Calculations on Ga₂CrMoO₆ (C2/c) with r2SCAN+U yield a bulk modulus of 181 GPa. With DFT-PBEsol, we obtain for TiNb₂C₂ (Immm) a bulk modulus of 216 GPa. Calculations on V₂CrFe (Fm-3m) with DFT (r2SCAN) (remark: doubtful: a missing or small moment may come from starting with too little spin, or none) yield a bulk modulus of 250 GPa. Calculations on AgBi₁₁Ta₄O₂₈ (P1) with DFT (r2SCAN) yield a bulk modulus of 93 GPa. Calculations on Pb₃ZrTi₂O₉ (Pmm2) with DFT (r2SCAN) yield a bulk modulus of 91 GPa. Calculations on Mg₂BN₂Cl (Pbca) with DFT (r2SCAN) yield a bulk modulus of 78 GPa. With DFT (r2SCAN), we obtain for CaNi2P4 (I4/mmm) a bulk modulus of 116 GPa. Calculations on LaPd (P2₁/m) with DFT (r2SCAN) yield a bulk modulus of 70 GPa.